Simulation summary

With r²SCAN+rVV10, we obtain for Sr$_2$Si$_5$N$_8$ (space group Pmn2$_1$) a volume of the conventional unit cell (30 atoms) of 361.8 Å³. Calculations on Zr$_2$CN (space group P-1) with DFT-PBEsol yield a volume of the conventional unit cell of 98.81 Å³, a number of atoms in the cell of 8 and a volume per atom of 12.35 Å³. Calculations on Al$_2$AgKS$_4$ (space group I-42m) with SevenNet-0 (machine-learned potential) yield a volume of the conventional unit cell of 389.1 Å³ and a number of atoms in the cell of 16. Calculations on TiClI$_3$ (space group P6$_3$mc) with vdW-DF yield a volume of the conventional unit cell (10 atoms) of 456.1 Å³ and a volume per atom of 45.61 Å³. With PET-OMat-S (machine-learned potential), we obtain for GaInSc$_3$N$_5$ (space group Cm) a volume of the conventional unit cell of 230.5 Å³, a number of formula units Z of 2 and a volume per atom of 11.52 Å³. Calculations on Ge$_8$Te$_7$Se (space group R3m) with r²SCAN+D4 yield a volume of the conventional unit cell (hexagonal axes) of 1319 Å³ and a number of atoms in the cell of 48. With PBE+D3, we obtain for rocksalt HfN (space group Fm-3m) a volume of the conventional unit cell (8 atoms) of 92.16 Å³ and a volume per atom of 11.52 Å³. With r²SCAN+U, we obtain for Cr$_2$Ag$_3$F$_{12}$ (space group P-31m) a volume of the conventional unit cell (17 atoms) of 361.1 Å³ and a volume per atom of 21.24 Å³. Calculations on TiNiGe (space group Pnma) with SevenNet-l3i5 (machine-learned potential) yield a volume of the conventional unit cell (Z = 4) of 168.1 Å³. Calculations on KIrTe2 (space group R-3m) with r²SCAN+rVV10 yield a volume of the conventional unit cell (hexagonal axes) of 331.4 Å³ and a number of formula units Z of 3. Calculations on IrCu (space group P4/mmm) with PET-OMat-S (machine-learned potential) yield a volume of the conventional unit cell of 26.73 Å³ and a number of formula units Z of 1. Calculations on InZnAsSe (space group Pmn2$_1$) with r²SCAN+rVV10 yield a volume of the conventional unit cell (8 atoms) of 202.2 Å³.